First-principles data

HSE06+D3(BJ) predicts that In4SeS3 (space group Cm) (+1% biaxial strain in the (100) plane) has a volume of 26.5 Å3/atom.

PBE0-1/3 gives aluminum titanium tin oxide (Al₄TiSnO₁₀) (space group Amm2, No. 38) a theoretical minimum direct band gap of 6.901 eV, a Voigt–Reuss–Hill shear modulus of 98.31 GPa, a VRH Young's modulus of 254.0 GPa, a Poisson's ratio (Hill) of 0.292, a speed of sound (longitudinal, polycrystalline) of 8.775 km s⁻¹ and a S-wave velocity of the polycrystalline material of 4.759 km s⁻¹.

DFT (LDA) predicts that Cr2Mn3Al (space group P4/mmm) (+3% biaxial strain in the (001) plane, other dimensions held) has a mean density of states in a window of roughly ±0.2 eV centred on E_F of 0.781 states/eV per atom, a strain energy of 36.95 meV per atom and an avg. in-plane stress (+ = tension) of 17.26 GPa.

GFN1-xTB (tight binding) predicts that Al₅As₂P₃ (space group R3m, No. 160) ((0001) biaxial strain, ε = +1.5%) has a volume of 21.9 Å3/atom.

DFT (r2SCAN) predicts that the neutral point defect Oᵢ in LaIrSbO₆ (space group P312, No. 149) (27-atom simulation cell, with respect to the elemental phases) has a defect formation energy of 0.85 eV.

r2SCAN + spin-orbit coupling predicts that holes in gamma-lead tetragermanate has a Seebeck coefficient at 600 K and a carrier concentration of 1e+18 cm⁻³ of 799 uV/K, a Seebeck coefficient at 600 K and a carrier concentration of 1e+19 cm⁻³ of 600 uV/K, a Seebeck coefficient at 600 K and a carrier concentration of 1e+20 cm⁻³ of 402 uV/K and a Seebeck coefficient at 600 K and a carrier concentration of 1e+21 cm⁻³ of 203 uV/K.

SevenNet-0 (machine-learned potential) predicts that GaSn3C3N (space group Pm) has a lowest optical phonon frequency at Γ (imaginary shown as negative) of 91.37 cm^-1.

DFT (r2SCAN) gives HgPdP₂O₇ (space group C2/c, No. 15) a vibrational contribution to the free energy at 50 K of 87 meV per atom, a vibrational contribution to the free energy at 100 K of 84 meV per atom, a vibrational contribution to the free energy at 200 K of 73 meV per atom, a vibrational contribution to the free energy at 298 K of 55 meV per atom, a vibrational contribution to the free energy at 600 K of -30 meV per atom and a vibrational contribution to the free energy at 1000 K of -196 meV per atom.

DFT (r2SCAN) gives sodium hexatitanate (Na₂Ti₆O₁₃) (space group C2/m, No. 12) a closest Ti–O contact distance of 1.76 Å and a closest Na–O contact distance of 2.46 Å.

HSE06 + spin-orbit coupling gives conduction electrons in Mg₄Te₃Se (space group R3m, No. 160) a Seebeck coefficient at 900 K and a carrier concentration of 1e+18 cm⁻³ of -447 uV/K, a Seebeck coefficient at 900 K and a carrier concentration of 1e+19 cm⁻³ of -255 uV/K and a Seebeck coefficient at 900 K and a carrier concentration of 1e+20 cm⁻³ of -101 uV/K.

r2SCAN+rVV10 gives C₁₂H₂₄MnN₁₀O₈ (space group P1̄, No. 2) a spacing between the uppermost valence band and the next one of like spin of 0.28 eV and an E_VBM − E_VBM(opposite spin) of 1.54 eV.

DFT (r2SCAN) predicts that Sr8Pd3Ag2 (space group Cmmm) has a volume-specific absorption cross-section σ_abs/V of a small sphere in H₂O (400–700 nm) of 47 μm²/μm³ and a volume-specific absorption cross-section σ_abs/V of a small sphere in H₂O (700–1350 nm) of 6.8 μm²/μm³.